AuLa2 (#225) by GGA-PBEsol -> minimum optical phonon frequency ω_min at the Γ point (imaginary modes negative) 64.78 cm-1
ZnNi4Ca (#187) by r2SCAN meta-GGA -> Curie temperature (Tc) 132 K, MFA critical temperature T_c 172 K, Weiss temperature θ_W 172 K, width of the magnon spectrum 496 meV
Si0.71B0.2Al0.09O1.349N0.337 glass by r²SCAN+rVV10 (remark: a learned potential made the glass) -> ρ 2.340 g/cm³, modulus of elasticity 86.150 GPa, mean number of nearest neighbours around a cation 3.783, mean bond distance 1.624 Å, formation energy E_f -2.447 eV/atom
Ru13Ti8Ge7 (#160), neutral v(Ti) by r2SCAN meta-GGA -> total magnetic moment change ΔM upon vacancy formation -3.83 Bohr magnetons
Ga3Pt2Sc2Ge (#8) by r2SCAN meta-GGA -> shortest Ga–Ge distance 2.54 Å, shortest Pt–Ge distance 2.54 Å, shortest Pt–Ga distance 2.55 Å, shortest Sc–Pt distance 2.79 Å
Pt2B (#58), at 4 gigapascals by DFT-LDA -> average DOS within approximately ±0.2 eV of the Fermi level 0.248 states/eV per atom
12H AlON polytypoid (Al6O3N4) (#194) by r2SCAN meta-GGA -> modulus of rigidity 121 GPa, modulus of elasticity 306 GPa
La5Pd2Au2 (Cmce) by r2SCAN meta-GGA -> plasma frequency 2.11 eV, Fermi-surface rms average of v_F 2.19 ×10⁵ m/s, interconnect figure of merit ρλ 27.0 ×10⁻¹⁶ Ω m², plasma frequency along the direction where it is lowest 1.80 eV, maximum plasma frequency 2.51 eV, ρλ along the most favorable axis 20.4 ×10⁻¹⁶ Ω m²
CaAg2LiBr6 (#2) by r²SCAN+rVV10 shifted to the HSE06 gap -> calculated absorption onset relative to the band gap 0.12 eV, photon energy at which the direct absorption coefficient reaches 10 μm⁻¹ 0.49 eV, α at 589 nm (direct transitions only) 22 per μm, ideal PCE at 0.5 μm absorber thickness (direct transitions only) 7.5 %
BiIn2Mg3 (#123) by r2SCAN meta-GGA -> imaginary part of the interband dielectric function at 0.5 eV 63, imaginary part of the interband dielectric function at 0.75 eV 57, imaginary part of the interband dielectric function at 1 eV 39, imaginary part of the interband dielectric function at 1.25 eV 17, imaginary part of the interband dielectric function at 1.5 eV 14, imaginary part of the interband dielectric function at 2 eV 26
CrMoV2 (#44) by r2SCAN meta-GGA -> Curie temperature (Tc) 463 K, MFA critical temperature T_c 771 K, Weiss temperature θ_W -881 K
oldhamite (CaS) by r2SCAN meta-GGA -> wavenumber of the most intense infrared band 228 cm-1, intensity of the strongest IR band 889 km/mol, total infrared absorption intensity 889 km/mol, highest polar LO phonon frequency 350 cm-1; vs experimental value: zone-centre LO phonon = 342 cm⁻¹